{"formula": "Zr3N2O3", "sg": "No. 63", "xc": "GGA-PBEsol", "volume [Å³ per atom]": 14.1}
{"formula": "Ba2Ca2BiSbS", "sg": "No. 107", "xc": "r2SCAN+SOC", "valence spin splitting [meV]": 0.00, "conduction spin splitting [meV]": 0.00}